First-principles data

| Crystal | Space group | Theory | Result |
|---|---|---|---|
| Ca8RhAu2 | C2/m, No. 12 | r²SCAN | unscreened Drude ħω_p 2.97 eV; minimum unscreened plasma energy over polarizations 2.71 eV; lowest plasmon energy ħω_pl 9.53 eV; localized surface plasmon resonance quality factor −ε1/ε2 at 633 nm 0.91; solar absorptance at zero transmittance 35 %; T_vis of a 10 nm film 47 % |
| FeNi | Pmma, No. 51 | r²SCAN | unscreened Drude ħω_p 6.78 eV; minimum unscreened plasma energy over polarizations 6.34 eV; lowest plasmon energy ħω_pl 14.58 eV; solar absorptance at zero transmittance 36 %; T_vis of a 10 nm film 15 %; hyperbolic bandwidth 0.00 eV |
| Ti4GaSnN2 | P-6m2, No. 187 | r²SCAN | unscreened Drude ħω_p 3.98 eV; minimum unscreened plasma energy over polarizations 2.88 eV; lowest plasmon energy ħω_pl 15.11 eV; solar absorptance at zero transmittance 44 %; T_vis of a 10 nm film 21 %; hyperbolic bandwidth 0.00 eV |
| Ir3Sn2Ge2 | C2/m | r²SCAN | unscreened Drude ħω_p 4.49 eV; minimum unscreened plasma energy over polarizations 3.09 eV; lowest plasmon energy ħω_pl 18.17 eV; solar absorptance at zero transmittance 43 %; T_vis of a 10 nm film 29 %; hyperbolic bandwidth 0.00 eV |
| PtAg2Au6 | C2/m, No. 12 | r²SCAN | unscreened Drude ħω_p 7.08 eV; minimum unscreened plasma energy over polarizations 6.73 eV; localized surface plasmon resonance quality factor −ε1/ε2 at 633 nm 0.76; solar absorptance at zero transmittance 28 %; T_vis of a 10 nm film 36 %; hyperbolic bandwidth 0.00 eV |
| Zr4AgC3 | P63/mmc, No. 194 | r²SCAN | unscreened Drude ħω_p 2.73 eV; minimum unscreened plasma energy over polarizations 2.05 eV; lowest plasmon energy ħω_pl 14.62 eV; solar absorptance at zero transmittance 48 %; T_vis of a 10 nm film 32 %; hyperbolic bandwidth 0.00 eV |
| BaAg2Ga | R-3m, No. 166 | r²SCAN | unscreened Drude ħω_p 5.07 eV; minimum unscreened plasma energy over polarizations 1.90 eV; lowest plasmon energy ħω_pl 2.88 eV; transparency bandwidth above the plasmon resonance 0.00 eV; localized surface plasmon resonance quality factor −ε1/ε2 at 633 nm 0.88; solar absorptance at zero transmittance 36 % |
| Ca2Au3Zn | Pmm2, No. 25 | r²SCAN | unscreened Drude ħω_p 5.71 eV; minimum unscreened plasma energy over polarizations 4.84 eV; lowest plasmon energy ħω_pl 8.94 eV; localized surface plasmon resonance quality factor −ε1/ε2 at 633 nm 0.78; solar absorptance at zero transmittance 33 %; T_vis of a 10 nm film 42 % |
| CaZr2N3 | Immm, No. 71 | r²SCAN | unscreened Drude ħω_p 3.05 eV; minimum unscreened plasma energy over polarizations 2.41 eV; lowest plasmon energy ħω_pl 12.71 eV; solar absorptance at zero transmittance 69 %; T_vis of a 10 nm film 68 %; hyperbolic bandwidth 0.00 eV |
| Mg3In | P63/mmc, No. 194 | r²SCAN | unscreened Drude ħω_p 6.91 eV; minimum unscreened plasma energy over polarizations 6.81 eV; lowest plasmon energy ħω_pl 11.55 eV; localized surface plasmon resonance quality factor −ε1/ε2 at 633 nm 1.4; solar absorptance at zero transmittance 16 %; T_vis of a 10 nm film 15 % |
| Ti2TaZn | P4/mmm, No. 123 | r²SCAN | unscreened Drude ħω_p 3.92 eV; minimum unscreened plasma energy over polarizations 3.67 eV; lowest plasmon energy ħω_pl 6.88 eV; solar absorptance at zero transmittance 39 %; T_vis of a 10 nm film 20 %; hyperbolic bandwidth 0.00 eV |
| La4SbP2Se | P2/m, No. 10 | r2SCAN+rVV10 | unscreened Drude ħω_p 3.18 eV; minimum unscreened plasma energy over polarizations 3.10 eV; lowest plasmon energy ħω_pl 0.96 eV; transparency bandwidth above the plasmon resonance 0.15 eV; solar absorptance at zero transmittance 67 %; T_vis of a 10 nm film 50 % |